Simulation summary

Calculations on orthorhombic Ag2PdSr (Cmcm) with DFT (r2SCAN) yield a unit cell volume of 352.9 Å³ and a number of formula units Z of 4.
Calculations on orthorhombic AgCl3Co (Cmc2_1) with HSE06+D3 (remark: not the ground state) yield a unit cell volume of 499.2 Å³ and a number of formula units Z of 4.
With DFT (r2SCAN), we obtain for trigonal Ag8CuSn3 (P3m1) a unit cell volume (Z = 1) of 233.6 Å³ and a volume per atom of 19.46 Å³.
With r²SCAN+rVV10, we obtain for orthorhombic Au2Ni2Se5 (Pca2_1) a unit cell volume (Z = 8) of 1340 Å³.
Calculations on LiCu3 (Pm-3m) with SevenNet-l3i5 (machine-learned potential) yield a unit cell volume of 47.52 Å³, a number of atoms in the cell of 4 and a volume per atom of 11.88 Å³.
With hybrid DFT (HSE06), we obtain for cubic AlCu2 (Fm-3m) a unit cell volume (Z = 4) of 185.0 Å³ and a volume per atom of 15.42 Å³.
Calculations on CY2 electride (R-3m) with PET-OMAD-S (machine-learned potential) yield a unit cell volume (hexagonal axes) of 200.2 Å³ and a number of formula units Z of 3.
With HSE06+D3, we obtain for orthorhombic La2S2Te (Pnma) a unit cell volume (20 atoms) of 526.2 Å³ and a volume per atom of 26.31 Å³.
Calculations on trigonal As2C2HfTa3 (P3m1) with DFT (r2SCAN) yield a unit cell volume (Z = 1) of 116.1 Å³.
With DFT-PBEsol, we obtain for orthorhombic GeIr (Pnma) a unit cell volume of 123.3 Å³ and a number of formula units Z of 4.
With DFT-PBE, we obtain for cubic Ca3Mg (Pm-3m) a unit cell volume (Z = 1) of 145.8 Å³.
Calculations on rhombohedral Mg3O6W (R-3) with r²SCAN+U yield a unit cell volume (hexagonal axes) of 654.6 Å³ and a number of formula units Z of 6.
Calculations on S phase (Al2CuMg) with PBE+D3 yield a unit cell volume (Z = 4) of 260.5 Å³.
With DFT-PBEsol, we obtain for orthorhombic AgGaS2 (Amm2) a unit cell volume (8 atoms) of 151.6 Å³.
With PBE+D3(BJ), we obtain for hexagonal AsHg3ISSe3 (P6_3mc) a unit cell volume (18 atoms) of 500.1 Å³.
With DFT (r2SCAN), we obtain for orthorhombic F11GdZr2 (Ibam) a unit cell volume (Z = 4) of 832.2 Å³ and a volume per atom of 14.86 Å³.
With DFT-PBEsol, we obtain for Mg2LiGe (F-43m) a unit cell volume of 296.5 Å³, a number of formula units Z of 4 and a volume per atom of 18.53 Å³.
With PET-MAD-S 1.6 (machine-learned potential), we obtain for cubic Cu4SnZn (F-43m) a unit cell volume of 329.0 Å³ and a number of formula units Z of 4.
With r²SCAN+rVV10, we obtain for zinc-blende SeZn a unit cell volume (Z = 4) of 180.0 Å³.
Calculations on trigonal Cu2F9K3Na (P-3m1) with DFT (r2SCAN) yield a unit cell volume (Z = 1) of 200.2 Å³.
With r²SCAN+rVV10, we obtain for monoclinic AgAuPd4Sn4 (Pm) a unit cell volume of 191.9 Å³ and a number of formula units Z of 1.
With hybrid DFT (HSE06), we obtain for monoclinic NaO2Sm (C2/c) a unit cell volume of 471.4 Å³ and a number of formula units Z of 8.
With r²SCAN+rVV10, we obtain for monoclinic Cl8Hg2Tc (C2/m) a unit cell volume of 578.4 Å³ and a number of atoms in the cell of 22.
With DFT (r2SCAN), we obtain for NaF (P63/mmc) a unit cell volume (4 atoms) of 48.68 Å³.
With LAK, we obtain for trigonal Ge8PbSi3 (P3m1) a unit cell volume (12 atoms) of 296.7 Å³.
Calculations on Hf2TeSH2Br2 (Pm) with HSE06+D3 yield a unit cell volume (8 atoms) of 156.6 Å³.
Calculations on KNd(CO3)2 (Pmn21) with r²SCAN+rVV10 yield a unit cell volume (Z = 4) of 529.6 Å³.
With hybrid DFT (HSE06), we obtain for monoclinic BrF2NaSn (P2_1/m) a unit cell volume (10 atoms) of 212.9 Å³ and a volume per atom of 21.29 Å³.
Calculations on ZnH4C4O4 (C2/c) with DFT (r2SCAN) yield a unit cell volume (Z = 4) of 537.7 Å³.
Calculations on monoclinic NOY4 (P2_1/m) with revTPSS yield a unit cell volume (Z = 4) of 475.2 Å³.
With DFT (r2SCAN), we obtain for ThTi2O6 (C2/m) a unit cell volume (Z = 2) of 232.0 Å³.
With DFT (r2SCAN), we obtain for monoclinic AgAu11In4Pd20Ti4 (P2) a unit cell volume (80 atoms) of 1283 Å³.